| Compound | Symmetry | Functional | Result |
|---|---|---|---|
| Al2SiO5 | Pm, no. 6 | r2SCAN | electron mass (at 2° from a) 0.46 m_e; electron mass (across that direction) 0.45 m_e |
| KZrSnF7 | Pmna, no. 53 | r2SCAN | electron mass (along b) 4.5 m_e |
| FePdBr4 | I-4 | r²SCAN+U+rVV10 | electron mass (in the ab plane) 1.7 m_e; electron mass (along c) 9.4 m_e |
| C17H16ClN3O2 | P-1, no. 2 | r²SCAN+rVV10 | electron mass (at 3° from a) 3.9 m_e; electron mass (at 20° from [01−1]) 14 m_e; electron mass (at 4° from [111]) 40 m_e |
| Ag2NiI4 | Fmm2, no. 42 | r²SCAN+U+rVV10 | electron mass (along c) 15 m_e; electron mass (along b) 16 m_e; electron mass (along a) 49 m_e |
| Sr2Ni(BO3)2 | C2/m | r²SCAN+U | electron mass (at 11° from the normal to the ab plane) 13 m_e; electron mass (at 11° from a) 20 m_e; electron mass (along b) 21 m_e |
| HgInZrI6 | P312, no. 149 | r²SCAN+rVV10 | electron mass (in the ab plane) 3.1 m_e; electron mass (along c) 34 m_e |
| C14H12N2S4 | P21/c, no. 14 | r²SCAN+rVV10 | electron mass (along b) 4.4 m_e; electron mass (at 5° from c) 6.2 m_e; electron mass (at 5° from the normal to the bc plane) 8.9 m_e |
| Cs2SeCl4 | I4/mmm, no. 139 | r²SCAN+rVV10 | electron mass (in the ab plane) 0.69 m_e |
| BaMgAsF | P4/nmm, no. 129 | r2SCAN | electron mass (in the ab plane) 0.41 m_e; electron mass (along c) 0.79 m_e |
| C4H6NiS6 | P21/c, no. 14 | r²SCAN+rVV10 | electron mass (at 5° from c) 2.0 m_e; electron mass (along b) 3.7 m_e; electron mass (at 5° from the normal to the bc plane) 5.8 m_e |
| CaNiNpO6 | C2/c | r²SCAN+U | electron mass (along b) 27 m_e; electron mass (at 3° from the normal to the bc plane) 47 m_e |
| orthorhombic SiSe2 | Ibam | r²SCAN+rVV10 | electron mass (along b) 0.50 m_e; electron mass (along a) 0.59 m_e; electron mass (along c) 1.5 m_e |
| CuMgCl4 | P21/c, no. 14 | r²SCAN+rVV10 | electron mass (at 29° from the normal to the bc plane) 14 m_e; electron mass (along b) 28 m_e |
| C7H8AgN5O3 | P-1, no. 2 | r²SCAN+rVV10 | electron mass (at 4° from [011]) 3.1 m_e; electron mass (at 20° from [1−11]) 8.5 m_e; electron mass (at 36° from a) 24 m_e |
| MgZnSe2 | P-4m2, no. 115 | r²SCAN+rVV10 | electron mass (in the ab plane) 0.17 m_e; electron mass (along c) 0.19 m_e |
| WMo2Te4Se2 | P3m1, no. 156 | r²SCAN+rVV10 | electron mass (in the ab plane) 0.31 m_e |
| 2H-CuGaO2 | P63/mmc, no. 194 | r2SCAN | electron mass (in the ab plane) 0.57 m_e; electron mass (along c) 0.40 m_e |
| Cs3K2TlBr6 | C2/m | r²SCAN+rVV10 | electron mass (along b) 0.41 m_e; electron mass (along c) 0.66 m_e; electron mass (normal to the bc plane) 17 m_e |
| CsRb2Ca2F7 | I4/mmm, no. 139 | r2SCAN | electron mass (in the ab plane) 0.54 m_e; electron mass (along c) 0.80 m_e |
| Cu5O2(AsO4)2 | P-1 | r2SCAN | electron mass (at 31° from c) 2.1 m_e; electron mass (at 40° from the normal to the ac plane) 3.1 m_e; electron mass (at 20° from the normal to the bc plane) 6.8 m_e |
| RbCuCl3 | C2/c, no. 15 | r2SCAN | electron mass (at 16° from a) 9.2 m_e; electron mass (along b) 25 m_e |
| NiFeGaO4 | Imma, no. 74 | r²SCAN+U | electron mass (along a) 4.8 m_e; electron mass (along c) 7.1 m_e; electron mass (along b) 11 m_e |
| C2H6N8O5 | P-1 | r²SCAN+rVV10 | electron mass (at 13° from the normal to the bc plane) 2.8 m_e; electron mass (at 9° from [01−1]) 6.6 m_e |
| Tl2PbI4 | C2/m, no. 12 | r²SCAN+rVV10 | electron mass (along b) 0.19 m_e; electron mass (at 4° from the normal to the bc plane) 0.26 m_e; electron mass (at 4° from c) 0.46 m_e |
| Mo2OCl8 | C2/m, no. 12 | r²SCAN+U+rVV10 | electron mass (at 3° from a) 2.2 m_e; electron mass (along b) 3.1 m_e; electron mass (at 3° from the normal to the ab plane) 14 m_e |
| orthorhombic Sr2Si | Pnma, no. 62 | r2SCAN | electron mass (along b) 0.15 m_e; electron mass (along a) 0.53 m_e; electron mass (along c) 0.62 m_e |
| K2TaNbO6 | P4mm, no. 99 | r2SCAN | electron mass (in the ab plane) 0.31 m_e; electron mass (along c) 11 m_e |
| Na14Zn2S9 | P-3, no. 147 | r2SCAN | electron mass (in the ab plane) 0.31 m_e; electron mass (along c) 0.32 m_e |
| C15H15NO4 | P-1, no. 2 | r²SCAN+rVV10 | electron mass (along a) 1.0 m_e |
| LiCr(PO4)(OH) | P-1 | r²SCAN+U | electron mass (at 3° from c) 1.4 m_e; electron mass (at 29° from the normal to the ac plane) 6.8 m_e; electron mass (at 10° from [1−10]) 14 m_e |
| Sm2Co(SO4)2(TeO3)2 | P-1 | r²SCAN+U | electron mass (at 2° from a) 9.6 m_e |